DFT results

## BaSm2Te4 (Pnma)
r2SCAN+rVV10 results
remark: 4f moments left out
magnetic moment: 0.00 μB per formula unit

## PaCeBa2O6 (C2/m, no. 12)
r2SCAN results
remark: the magnetic order is undecided
magnetic moment: 1.0 μB/formula unit

## CoMn3Sb5 (Cmc21, no. 36)
r2SCAN+rVV10 results
total spin moment: 10.19 μB/formula unit

## V3IrTe8 (C2/m, no. 12)
r2SCAN+rVV10 results
net moment per formula unit: 0.00 μB

## Ga5NaS8 (P-4, no. 81)
r2SCAN+rVV10 results
total spin moment per formula unit: 0.00 μB

## FeNaSb2O6 (R3, no. 146)
r2SCAN+rVV10 results
remark: not the ground state
magnetic moment: 5.0 μB/formula unit

## Eu3Mg2Cu2P4 (P-3m1)
PBEsol results
remark: another spin order may be lower
magnetic moment: 21.00 μB/formula unit

## TiV2Ni4Pt3 (Cm)
r2SCAN results
magnetic moment: 0.00 μB per formula unit

## Cs3Al2F9 (R-3m)
r2SCAN results
total spin moment: 0.00 μB/formula unit

## UO2(O2)·4H2O (C2/c, no. 15)
r2SCAN results
total magnetic moment: 0.00 μB/formula unit

## Pt9Pd6IrP2 (C2/m, no. 12)
r2SCAN results
total spin moment per formula unit: 0.00 μB

## Ti18Al5Sn7N9 (P1)
r2SCAN results
net moment: 0.00 μB/formula unit

## SrMn2F6 (P-31m)
PBEsol results
total magnetization: 10.00 μB per formula unit

## Hg2Ti9C6F4 (P-31m, no. 162)
PBEsol results
magnetic moment per formula unit: 0.00 μB

## CrTiSb2 (P-3m1, no. 164)
PBEsol results
remark: another spin order may be lower
magnetic moment: 1.90 μB/formula unit

## K3I3F10 (Cmmm, no. 65)
PBE results
total magnetic moment per formula unit: 0.00 μB